{"compound": "MnPd5Zn2", "space_group": "I4/mmm", "method": "r²SCAN", "average net Bader charge per Mn atom [e]": 0.95, "average net Bader charge per Pd atom [e]": -0.39, "average net Bader charge per Zn atom [e]": 0.49}
{"compound": "intermetallic TaNb₆Mo", "space_group": "Cmmm, No. 65", "method": "r²SCAN", "average net Bader charge per Ta atom [e]": -0.15, "average net Bader charge per Nb atom [e]": 0.14, "average net Bader charge per Mo atom [e]": -0.71}
{"compound": "intermetallic CoSn₄", "space_group": "P4/mmm, No. 123", "method": "r²SCAN", "average net Bader charge per Co atom [e]": -0.34, "average net Bader charge per Sn atom [e]": 0.09}
{"compound": "As1 B2 Ni6", "space_group": "Immm, No. 71", "method": "r²SCAN", "average net Bader charge per Ni atom [e]": 0.11, "average net Bader charge per B atom [e]": -0.22, "average net Bader charge per As atom [e]": -0.22}
{"compound": "Bi1 Ge3 Sr2 Zn4", "space_group": "P4̄m2, No. 115", "method": "r²SCAN", "average net Bader charge per Sr atom [e]": 1.41, "average net Bader charge per Zn atom [e]": 0.06, "average net Bader charge per Ge atom [e]": -0.87, "average net Bader charge per Bi atom [e]": -0.44}
{"compound": "intermetallic SrAu₄ZnAl₂", "space_group": "R3̄m, No. 166", "method": "r²SCAN", "average net Bader charge per Sr atom [e]": 1.44, "average net Bader charge per Au atom [e]": -1.34, "average net Bader charge per Zn atom [e]": 0.62, "average net Bader charge per Al atom [e]": 1.66}
{"compound": "titanium nickel germanide TiNi₁₅Ge₄", "space_group": "P4/mmm, No. 123", "method": "r²SCAN", "average net Bader charge per Ti atom [e]": 1.46, "average net Bader charge per Ni atom [e]": -0.15, "average net Bader charge per Ge atom [e]": 0.21}
{"compound": "C₁₅H₁₃ClN₂O₃", "space_group": "P1̄, No. 2", "method": "r²SCAN+rVV10", "average net Bader charge per C atom [e]": 0.25, "average net Bader charge per H atom [e]": 0.15, "average net Bader charge per O atom [e]": -1.21, "average net Bader charge per N atom [e]": -0.87, "average net Bader charge per Cl atom [e]": -0.24}
{"compound": "Na3As-type Li₃P", "method": "r²SCAN", "average net Bader charge per Li atom [e]": 0.86, "average net Bader charge per P atom [e]": -2.57}
{"compound": "lanthanum palladium tin antimonide La₂Pd₄SnSb₃", "space_group": "P4̄m2, No. 115", "method": "r²SCAN", "average net Bader charge per La atom [e]": 1.61, "average net Bader charge per Pd atom [e]": -0.75, "average net Bader charge per Sn atom [e]": 0.22, "average net Bader charge per Sb atom [e]": -0.15}
{"compound": "Ti2Co4Al3", "space_group": "P-3m1", "method": "r²SCAN", "average net Bader charge per Ti atom [e]": 1.33, "average net Bader charge per Co atom [e]": -1.57, "average net Bader charge per Al atom [e]": 1.21}
{"compound": "gallium sulfide Ga₂S₃", "space_group": "Cmc2₁, No. 36", "method": "r²SCAN+rVV10", "average net Bader charge per Ga atom [e]": 1.35, "average net Bader charge per S atom [e]": -0.90}
{"compound": "As1 Cr1 S1", "space_group": "Pca2₁, No. 29", "method": "r²SCAN", "average net Bader charge per Cr atom [e]": 1.19, "average net Bader charge per As atom [e]": -0.31, "average net Bader charge per S atom [e]": -0.88}
{"compound": "B4 O7 V1", "space_group": "Cmcm, No. 63", "method": "r²SCAN+U", "average net Bader charge per V atom [e]": 1.58, "average net Bader charge per B atom [e]": 2.44, "average net Bader charge per O atom [e]": -1.62}
{"compound": "intermetallic Co₅Al₃", "space_group": "Cmmm, No. 65", "method": "r²SCAN", "average net Bader charge per Co atom [e]": -1.17, "average net Bader charge per Al atom [e]": 1.95}
{"compound": "C2 N1 O3 Ti6", "space_group": "C2/m, No. 12", "method": "r²SCAN", "average net Bader charge per Ti atom [e]": 1.73, "average net Bader charge per C atom [e]": -2.06, "average net Bader charge per O atom [e]": -1.47, "average net Bader charge per N atom [e]": -1.86}
{"compound": "platinum germanide Pt₂Ge₃", "space_group": "P6₃/mmc, No. 194", "method": "r²SCAN", "average net Bader charge per Pt atom [e]": -0.87, "average net Bader charge per Ge atom [e]": 0.58}
{"compound": "intermetallic MgNiIn₄", "space_group": "I4/mcm, No. 140", "method": "r²SCAN", "average net Bader charge per Mg atom [e]": 1.53, "average net Bader charge per Ni atom [e]": -0.87, "average net Bader charge per In atom [e]": -0.17}
{"compound": "SrIn4Ga3", "space_group": "P4/mmm", "method": "r²SCAN", "average net Bader charge per Sr atom [e]": 1.40, "average net Bader charge per In atom [e]": -0.04, "average net Bader charge per Ga atom [e]": -0.42}
{"compound": "SrPt3In2", "space_group": "P6/mmm", "method": "r²SCAN", "average net Bader charge per Sr atom [e]": 1.45, "average net Bader charge per Pt atom [e]": -0.88, "average net Bader charge per In atom [e]": 0.59}
{"compound": "B2 Fe5 Si1 Ti2", "space_group": "P4/mbm, No. 127", "method": "r²SCAN", "average net Bader charge per Ti atom [e]": 1.47, "average net Bader charge per Fe atom [e]": -0.30, "average net Bader charge per Si atom [e]": 0.05, "average net Bader charge per B atom [e]": -0.73}
{"compound": "scandium magnesium carbide Sc₈MgC₅", "space_group": "C2/m, No. 12", "method": "r²SCAN", "average net Bader charge per Sc atom [e]": 1.60, "average net Bader charge per Mg atom [e]": -1.43, "average net Bader charge per C atom [e]": -2.27}
{"compound": "strontium scandium hafnium oxide Sr₃ScHf₂O₉", "space_group": "P3̄m1, No. 164", "method": "r²SCAN", "average net Bader charge per Sr atom [e]": 1.65, "average net Bader charge per Sc atom [e]": 2.10, "average net Bader charge per Hf atom [e]": 2.67, "average net Bader charge per O atom [e]": -1.38}
{"compound": "yttrium rhodium sulfide Y₇Rh₂S₂", "space_group": "Imm2, No. 44", "method": "r²SCAN", "average net Bader charge per Y atom [e]": 1.30, "average net Bader charge per Rh atom [e]": -2.90, "average net Bader charge per S atom [e]": -1.66}
{"compound": "intermetallic LaPd₂Ga", "space_group": "Pnma, No. 62", "method": "r²SCAN", "average net Bader charge per La atom [e]": 1.52, "average net Bader charge per Pd atom [e]": -0.82, "average net Bader charge per Ga atom [e]": 0.12}
{"compound": "intermetallic Y₂Co₃", "space_group": "Immm, No. 71", "method": "r²SCAN", "average net Bader charge per Y atom [e]": 1.48, "average net Bader charge per Co atom [e]": -0.99}
{"compound": "Ge2 N1 Sr6", "space_group": "P2₁/c, No. 14", "method": "r²SCAN", "average net Bader charge per Sr atom [e]": 1.25, "average net Bader charge per Ge atom [e]": -2.51, "average net Bader charge per N atom [e]": -2.02}
{"compound": "Cs2PtHgH6", "space_group": "P-3m1", "method": "r²SCAN", "average net Bader charge per Cs atom [e]": 0.83, "average net Bader charge per Pt atom [e]": 0.12, "average net Bader charge per Hg atom [e]": -0.04, "average net Bader charge per H atom [e]": -0.29}
{"compound": "KScGeSe3", "space_group": "P21/m", "method": "r²SCAN+rVV10", "average net Bader charge per K atom [e]": 0.82, "average net Bader charge per Sc atom [e]": 1.80, "average net Bader charge per Ge atom [e]": 0.56, "average net Bader charge per Se atom [e]": -1.06}
{"compound": "intermetallic Mg₃Pd₂Zn₉", "space_group": "Immm, No. 71", "method": "r²SCAN", "average net Bader charge per Mg atom [e]": 1.58, "average net Bader charge per Pd atom [e]": -0.96, "average net Bader charge per Zn atom [e]": -0.32}
{"compound": "cesium technetium sulfide Cs₄Tc₆S₁₃", "space_group": "C2/c, No. 15", "method": "r²SCAN+rVV10", "average net Bader charge per Cs atom [e]": 0.82, "average net Bader charge per Tc atom [e]": 0.91, "average net Bader charge per S atom [e]": -0.67}
{"compound": "intermetallic Ba₃Ag₃Al", "space_group": "C2/m, No. 12", "method": "r²SCAN", "average net Bader charge per Ba atom [e]": 1.12, "average net Bader charge per Ag atom [e]": -1.24, "average net Bader charge per Al atom [e]": 0.35}